Computed values

With r2SCAN, we obtain for BaB₃C₂N (space group Cmcm) a cell volume (28 atoms) of 377.7 Å³.
Calculations on Ni3Al2Si4 (space group P-3m1) with r2SCAN yield a cell volume (9 atoms) of 120.6 Å³ and a volume per atom of 13.40 Å³.
Calculations on RbTl₂TiI₆ (space group P1) with r2SCAN+U+rVV10 yield a cell volume (10 atoms) of 435.5 Å³.
With r2SCAN, we obtain for Gd₂Pt (space group Pnma) a cell volume (Z = 4) of 308.5 Å³.
With PET-OMAD-S (machine-learned potential), we obtain for TiWRuAl (space group F-43m) a cell volume (16 atoms) of 236.4 Å³.
With PBEsol, we obtain for CaHf2Pb2 (space group P4/nmm) a cell volume of 274.2 Å³ and a number of formula units Z of 2.
Calculations on MgIn₂Te₄ (space group R-3m) with r2SCAN+rVV10 yield a cell volume (hexagonal axes) of 712.7 Å³, a number of formula units Z of 3 and a volume per atom of 33.94 Å³.
Calculations on TlInPBi (space group Cc) with MACE-MPA-0 (machine-learned potential) yield a cell volume of 532.3 Å³ and a number of formula units Z of 4.
With r2SCAN, we obtain for Ba₈Pd₄Pt (space group R-3m) a cell volume (hexagonal axes) of 1617 Å³ and a number of atoms in the cell of 39.
Calculations on ideal beta-cristobalite GeO₂ (space group Fd-3m) with PBE yield a cell volume of 511.2 Å³, a number of formula units Z of 8 and a volume per atom of 21.30 Å³.
With r2SCAN, we obtain for Na₆SrSb₂S₉ (space group R-3) a cell volume (hexagonal axes) of 1347 Å³ and a number of atoms in the cell of 54.
With PET-OMat-S (machine-learned potential), we obtain for frankdicksonite (BaF₂) a cell volume (12 atoms) of 247.9 Å³.
With r2SCAN+U, we obtain for Li3MgCo4O8 (space group P-1) a cell volume of 137.9 Å³, a number of atoms in the cell of 16 and a volume per atom of 8.620 Å³.
With PBE, we obtain for CdMg₃O₄ (space group Cm) a cell volume of 213.0 Å³ and a number of atoms in the cell of 16.
Calculations on (CO2)(Cl2) (space group R-3m) with r2SCAN+D4 yield a cell volume (hexagonal axes) of 306.3 Å³ and a number of atoms in the cell of 15.
With r2SCAN, we obtain for Sr₂CaAg₂Al₇ (space group R-3m) a cell volume (hexagonal axes) of 769.3 Å³, a number of formula units Z of 3 and a volume per atom of 21.37 Å³.
Calculations on Sr₃ZrRuO₇ (space group I4mm) with r2SCAN yield a cell volume of 337.8 Å³ and a number of formula units Z of 2.
With r2SCAN, we obtain for YThCrCoSi4 (space group Pmmn) a cell volume of 279.7 Å³, a number of formula units Z of 2 and a volume per atom of 17.48 Å³.
Calculations on SiAs (space group P63/mmc) with r2SCAN yield a cell volume of 191.5 Å³ and a number of atoms in the cell of 8.
Calculations on Na₄GaI₅ (space group C2/m) with r2SCAN+rVV10 yield a cell volume of 665.5 Å³ and a number of formula units Z of 2.
Calculations on In3PAsSb (space group Cm) with PBEsol yield a cell volume of 350.6 Å³ and a number of atoms in the cell of 12.
With PET-MAD-S 1.6 (machine-learned potential), we obtain for Al₃B₂N₃As₂ (space group R3m) a cell volume (hexagonal axes) of 376.9 Å³ and a number of formula units Z of 3.
With HSE06, we obtain for RaSrSTe (space group R3m) a cell volume (hexagonal axes, 12 atoms) of 438.9 Å³.
With r2SCAN+U, we obtain for MgCoF₄ (space group I4₁md) a cell volume (24 atoms) of 270.7 Å³ and a volume per atom of 11.28 Å³.
Calculations on GaCrO₃ (space group P2₁/m) with r2SCAN+U+rVV10 yield a cell volume of 112.6 Å³ and a number of atoms in the cell of 10.
Calculations on PbTi3O7 (space group Cm) with HSE06 yield a cell volume (Z = 4) of 509.1 Å³.
With r2SCAN, we obtain for Ag₂ZnGeS₂Se₂ (space group Fmm2) a cell volume of 738.1 Å³, a number of atoms in the cell of 32 and a volume per atom of 23.06 Å³.
Calculations on Cu2IrGa (space group P4/mmm) with HSE03 yield a cell volume of 52.01 Å³ and a number of formula units Z of 1.
With PET-OMat-S (machine-learned potential), we obtain for GaAl₃As₂PSb (space group Pm) a cell volume of 196.2 Å³ and a number of formula units Z of 1.
Calculations on La4RuCu (space group C2/c) with r2SCAN yield a cell volume of 732.5 Å³, a number of atoms in the cell of 24 and a volume per atom of 30.52 Å³.
Calculations on Fe4NiAl5 (space group Pmmm) with r2SCAN yield a cell volume (10 atoms) of 124.4 Å³.
With PBEsol, we obtain for In₂Ga₃BP₆ (space group Pmm2) a cell volume (Z = 1) of 241.4 Å³ and a volume per atom of 20.11 Å³.